First-principles data

* WC-type NbN [P6̄m2, no. 187]: WC unit cell volume 21.27 Å³, number of atoms in the cell 2
* ReB₂₆N₂₇ [Cm, no. 8]: r²SCAN+rVV10 unit cell volume 956.9 Å³, number of formula units Z 2, volume per atom 8.860 Å³
* o-LiBH₄: HSE06 unit cell volume 209.8 Å³, number of atoms in the cell 24
* NdSb₂ [Cmce, no. 64]: r²SCAN+rVV10 unit cell volume 702.2 Å³, number of formula units Z 8
* Ti₂(CN₂)N₂ [C2/m, no. 12]: r²SCAN+rVV10 unit cell volume (14 atoms) 170.0 Å³
* YInGa₂N₄ [P3m1, no. 156]: r²SCAN unit cell volume (Z = 1) 112.6 Å³, volume per atom 14.07 Å³
* Al₂CrF₉ [P3̄m1, no. 164]: r²SCAN+U unit cell volume 148.0 Å³, number of formula units Z 1, volume per atom 12.33 Å³
* Ge₇Sb [R3m, no. 160]: PBEsol unit cell volume (hexagonal axes) 481.8 Å³, number of atoms in the cell 24
* CsSc₃Te₄ [R3̄m, no. 166]: r²SCAN unit cell volume (hexagonal axes, 24 atoms) 742.3 Å³
* PbTh2ON [I-4m2]: r²SCAN unit cell volume (10 atoms) 221.9 Å³
* Ag₃ScGeO₅ [Cmc2₁, no. 36]: r²SCAN unit cell volume 1047 Å³, number of atoms in the cell 80
* NaPb₆Sn [Fm3̄m, no. 225]: r²SCAN+rVV10 unit cell volume 934.1 Å³, number of atoms in the cell 32
* MgSc₂SiO₆ [R3̄, no. 148]: PBEsol unit cell volume (hexagonal axes) 295.4 Å³, number of formula units Z 3
* TiSiO₄ [P4̄2₁m, no. 113]: LDA unit cell volume 106.0 Å³, number of formula units Z 2
* MoW₃O₁₂ [Pm, no. 6]: HSE06 unit cell volume 222.7 Å³, number of formula units Z 1, volume per atom 13.92 Å³
* LaAgSi [I4̄m2, no. 119]: MACE-MPA-0 (machine-learned potential) unit cell volume 287.1 Å³, number of atoms in the cell 12
* In₄PN₃ [Cm, no. 8]: PET-MAD-S 1.6 (machine-learned potential) unit cell volume (Z = 2) 284.4 Å³
* TaNb₂Co₂Mo [Cmmm, no. 65]: MACE-MPA-0 (machine-learned potential) unit cell volume 182.7 Å³, number of formula units Z 2, volume per atom 15.23 Å³
* CaF₂ [Pnnm, no. 58]: r²SCAN+D4 unit cell volume 94.47 Å³, number of formula units Z 2
* MgZn₃O₄ [P3m1, no. 156]: PET-OMat-S (machine-learned potential) unit cell volume (8 atoms) 98.91 Å³, volume per atom 12.36 Å³
* Mn8P2Sb5As [Cm]: PBEsol unit cell volume 496.1 Å³, number of formula units Z 2, volume per atom 15.50 Å³
* NaCdInBr₆ [P312, no. 149]: r²SCAN+rVV10 unit cell volume 266.5 Å³, number of formula units Z 1
* Hf4Ti2CN5 [P-3m1]: r²SCAN unit cell volume 132.7 Å³, number of formula units Z 1
* Ga₂AlInP₄ [Cm, no. 8]: PET-OMAD-S (machine-learned potential) unit cell volume 345.0 Å³, number of formula units Z 2
* Pb2ZnSeTe2 [I4/mmm]: PET-OMat-S (machine-learned potential) unit cell volume (Z = 2) 382.9 Å³
* W₂CoAl₅ [P4/mmm, no. 123]: PBEsol unit cell volume (Z = 1) 114.5 Å³
* InAl4As4Bi [R3m]: PBEsol unit cell volume (hexagonal axes, 30 atoms) 766.3 Å³
* Zr₂BeB₃ [P6/mmm, no. 191]: r²SCAN unit cell volume (Z = 2) 131.8 Å³
* LiCd [Pm3̄m, no. 221]: PBE unit cell volume 37.34 Å³, number of atoms in the cell 2
* Al2VO4(PO4) [I-4]: r²SCAN+U unit cell volume 831.8 Å³, number of atoms in the cell 48
* PtCu₂ [P2₁/m, no. 11]: PET-OMAD-S (machine-learned potential) unit cell volume 76.27 Å³, number of atoms in the cell 6, volume per atom 12.71 Å³
* NiGa3 [Cmmm]: r²SCAN unit cell volume (8 atoms) 125.7 Å³, volume per atom 15.71 Å³